Simulation summary

cubic intermetallic CaPdAgSn [F4̄3m, cubic] by DFT (r2SCAN) => shortest Ag–Sn bond length 2.97 angstrom, shortest Ca–Pd bond length 2.97 angstrom, shortest Pd–Sn bond length 2.97 angstrom
rhombohedral Cd₈Zn₈SeO₁₅ [R3m, rhombohedral] by LMBJ => largest on-site spin moment 0.000 μB
NbW6Mo [P4/mmm], neutral W vacancy (site 3 of 3), 32-atom cell by DFT (r2SCAN) => mean radial shift ⟨Δr⟩ of the defect's first neighbours (negative if inward) -0.032 angstrom, maximum change in position of a host atom 0.093 angstrom
hexagonal Sc₄Zr₅S₉ (scandium zirconium sulfide) [P6̄m2, hexagonal] by r2SCAN+rVV10 => average voltage vs. Li down to 0.05 V 0.25 V, Li storage capacity down to 0.05 V 522 mAh/g, volume expansion on discharge to 0.05 V vs. Li metal 96 %
tetragonal ordered Si₀.₅Sn₀.₂₅Ge₀.₂₅ [P4̄m2, tetragonal], superlattice with 1/1 periodicity by GFN1-xTB (tight binding) => incompressibility 74 GPa
rhombohedral Zr₅Al₂C₃ (zirconium aluminum carbide) [R3̄m, rhombohedral] by DFT (r2SCAN) => (ρλ)_max (worst transport axis) 99.2 ×10⁻¹⁶ Ω m²
RbAgZn2Cl6 [C2/c] by r2SCAN+rVV10 => EFG V_zz (Rb) 2.08 ×10²¹ V/m², asymmetry parameter η of the Rb EFG tensor 0.67, absolute value of the nuclear quadrupole coupling constant of rubidium 6.72 MHz, highest NQR transition frequency for Rb 3.60 MHz, EFG V_zz (Ag) -13.5 ×10²¹ V/m², asymmetry parameter η of the Ag EFG tensor 0.15
rhombohedral BiSc(BO₃)₂ [R3̄, rhombohedral], Sc vacancy defect, optimal growth conditions for forming the defect by r2SCAN with HSE06 band edges => formation energy E_f of the defect with charge +1 for a Fermi level at the top of the valence band 5.11 eV, formation energy E_f of the defect with charge -1 for a Fermi level at the top of the valence band 6.74 eV, formation energy E_f of the defect with charge -3 for a Fermi level at the top of the valence band 8.60 eV
L11 CoPt [R3̄m, rhombohedral] by DFT (r2SCAN) => shortest Co–Pt bond length 2.64 angstrom
Ta3Nb5C4 [P3m1], W substituting for Ta (site 1 of 3), 1 in 12 by DFT (r2SCAN) => electronic density of states near the Fermi level (within about 0.4 eV) 0.340 states/eV per atom
trigonal intermetallic W₂Ru [P3̄m1, trigonal] by MACE-MPA-0 (machine-learned potential) => elastic modulus C44 55.91 GPa, Hill-averaged Poisson ratio 0.393, longitudinal acoustic velocity (polycrystalline average) 4.760 km/s, transverse elastic wave velocity in the polycrystal 1.998 km/s, Debye temperature from elastic constants 271.0 K
CaCoSi [P4/nmm] by r2SCAN+rVV10 => mean Ca Bader volume 16.0 Å³, mean Co Bader volume 14.3 Å³, mean Si Bader volume 26.0 Å³
orthorhombic RbK₂MoO₄ (rubidium potassium molybdenum oxide) [Fmm2, orthorhombic] by r2SCAN+U => shortest Mo–O bond length 1.84 angstrom, shortest K–O bond length 2.59 angstrom, shortest Rb–O bond length 2.88 angstrom
YPt2Si2 [P4/nmm] by DFT (r2SCAN) => wavelength at the reflectance minimum 460 nm, dip reflectance 35 %
2H-copper indium oxide, O interstitial by r2SCAN with HSE06 band edges => zero-phonon transition energy for electron capture by the q = +1 defect 1.09 eV, reorganization energy for electron capture by the q = +1 defect 0.20 eV, peak emission energy E_em for electron capture at charge +1 (if radiative) 0.89 eV, FWHM at 300 K of the luminescence from electron capture by a centre of charge +1 0.24 eV
tetragonal Sr₃Ge₂ (strontium germanide) [P4/mbm, tetragonal] by DFT (r2SCAN) => modulus of rigidity 16.3 GPa, E 41.9 GPa, ν 0.29, density 4.20 g/cm3, bulk modulus of elasticity 32.1 GPa, Ranganathan–Ostoja-Starzewski anisotropy index 2.6
PdSe2 [C2/c], electrons by r2SCAN+SOC (remark: The undoped crystal's own electrons and holes change the coefficient by 10 μV/K or more up to 10¹⁹ per cm³ at 300 K, up to 10²⁰ at 600 K and up to 10²⁰ at 900 K, and the second set's often at heavier doping and lower temperature too. Those values hang on the gap, and on giving electrons and holes the same relaxation time. r2SCAN usually makes a gap too narrow. HSE06 gives these bands a gap of 0.71 eV) => thermopower at 900 K for a doping level of 1e+18 cm⁻³ -70 uV/K, thermopower at 900 K for a doping level of 1e+19 cm⁻³ -77 uV/K, thermopower at 900 K for a doping level of 1e+20 cm⁻³ -124 uV/K, thermopower at 900 K for a doping level of 1e+21 cm⁻³ -96 uV/K
monoclinic Ba₂ErBiO₆ (barium erbium bismuth oxide) [C2/m, monoclinic] by DFT (r2SCAN) (remark: 4f levels left out) => distance to the convex hull 0.0 meV/atom, density 7.92 g/cm3, ΔH_f (incl. SOC) -2.662 eV atom⁻¹
beta-hafnium nitride chloride by r2SCAN+D4 => mean atomic volume 17.2 Å³/atom
monoclinic Ca₂Hf₃O₈ (calcium hafnium oxide) [C2/m, monoclinic], conduction-band electrons by HSE06+SOC => highest power factor normalised by the relaxation time at 300 K with a Seebeck coefficient of magnitude no less than 100 microvolts per K 5.0 ×10¹⁰ W/(m K² s), highest power factor normalised by the relaxation time at 600 K with a Seebeck coefficient of magnitude no less than 100 microvolts per K 20 ×10¹⁰ W/(m K² s)
monoclinic Ba₁₅YZr₄Ti₁₂O₄₈ [Cm, monoclinic] by DFT (r2SCAN) => density 5.96 g/cm3, energy relative to the most stable decomposition products 13 meV/atom, E_coh per atom 6.58 eV atom⁻¹
tetragonal V₂Fe₂Co₂GeSi [P4̄m2, tetragonal] by DFT (r2SCAN) => m(Fe) 1.00 μB, m(Co) 1.24 μB
orthorhombic intermetallic MnCo₅Zn₆ [Immm, orthorhombic] by DFT (r2SCAN) => total magnetic moment per atom 0.00 μB per atom
LiHfPtAl [F-43m] by hybrid DFT (HSE06) => calculated E_g 0.00 eV
La2RhPdB2N2 [P-4m2] by DFT-PBEsol => elastic modulus C33 303.5 GPa, elastic modulus C44 68.51 GPa, Hill-averaged Poisson ratio 0.310, longitudinal acoustic velocity (polycrystalline average) 5.813 km/s, transverse elastic wave velocity in the polycrystal 3.051 km/s, Debye temperature from elastic constants 423.1 K
tetragonal Ti₅SiSb₂ [I4/mcm, tetragonal] by DFT (r2SCAN) => ε_2 at 3 eV excluding the intraband (Drude) term 13, ε_2 at 5 eV excluding the intraband (Drude) term 11
monoclinic LaY₂AcSe₄ (lanthanum yttrium actinium selenide) [P2/m, monoclinic] by r2SCAN+rVV10 => mean atomic volume 26.5 Å³/atom
monoclinic PbCd₂SSe₂ [Cm, monoclinic], with the lattice vectors of HgCd₂SSe₂ by optB86b-vdW => effective mass of electrons 0.53 mₑ
orthorhombic intermetallic Ba₂Pd₅Pt₅ [Pmmm, orthorhombic] by DFT (r2SCAN) => D(E_F) 0.66 per eV per atom
La2Mn2C3 [C2/m] by DFT (r2SCAN) => mean atomic volume 14.6 Å³/atom
rhombohedral Cr₂Si₉C₉P₄ [R3m, rhombohedral] by DFT (r2SCAN) => formation energy from the elements -0.26 eV atom⁻¹
trigonal yttrium oxysulphide, N incorporated on the S sublattice, optimal growth conditions for forming the defect by r2SCAN with HSE06 band edges => formation energy E_f of the defect with charge +1 for a Fermi level at the top of the valence band 1.69 eV, formation energy E_f of the defect with charge 0 for a Fermi level at the top of the valence band 2.52 eV, formation energy E_f of the defect with charge -1 for a Fermi level at the top of the valence band 4.03 eV